First-principles data

Within DFT-HSE06, Sr3Ru4O12 in I4/mmm is found to have a computed gap of one spin of 1.73 eV. Within DFT-HSE06, YbRh(CO<sub>3</sub>)<sub>2</sub> in P-1 is found to have a computed gap of one spin of 3.42 eV. Within DFT-HSE06, Ag<sub>3</sub>Mn<sub>2</sub>Br<sub>8</sub> in C2/m is found to have a computed gap of one spin of 3.72 eV. Within DFT-HSE06, BaSc(AsO<sub>4</sub>)<sub>2</sub> in C2/m is found to have a computed gap of one spin of 6.07 eV. CuMn<sub>5</sub>Se<sub>8</sub> in F-43m was studied in DFT-HSE06, where its computed gap of one spin equals 2.32 eV. Within DFT-HSE06, Cu<sub>6</sub>ScO<sub>8</sub>I in Fm-3m is found to have a computed gap of one spin of 2.69 eV. Ba<sub>2</sub>Pt<sub>3</sub>NbO<sub>12</sub> in C2 was studied in DFT-HSE06, where its computed gap of one spin equals 2.92 eV. Within DFT-HSE06, quadruple perovskite PrCu3Mn4O12 in Im-3 (remark: 4f levels left out) is found to have a computed gap of one spin of 3.33 eV. Rb<sub>4</sub>K<sub>3</sub>F<sub>8</sub> in C2/m was studied in DFT-HSE06, where its computed gap of one spin equals 7.76 eV. Cs<sub>4</sub>LiCa<sub>3</sub>Br<sub>12</sub> in Im-3m was studied in DFT-HSE06, where its computed gap of one spin equals 5.87 eV. Within DFT-HSE06, AgGa<sub>2</sub>S<sub>4</sub> in P-42m is found to have a computed gap of one spin of 3.11 eV. MnSeS in C2/m was studied in DFT-HSE06, where its computed gap of one spin equals 1.35 eV. Within DFT-HSE06, BaSr<sub>4</sub>Fe<sub>5</sub>O<sub>15</sub> in P4/mmm is found to have a computed gap of one spin of 1.79 eV. Within DFT-HSE06, TlBa<sub>2</sub>F<sub>8</sub> in Imm2 is found to have a computed gap of one spin of 5.79 eV. RbNaMnS<sub>3</sub> in P-1 was studied in DFT-HSE06, where its computed gap of one spin equals 3.09 eV. MnScIrO<sub>6</sub> in P-31c was studied in DFT-HSE06, where its computed gap of one spin equals 3.15 eV.